DFT results

tetragonal AcAsO₄ (I4₁/a) was studied in r²SCAN, where its formation energy from the elements equals -2.6 eV per atom.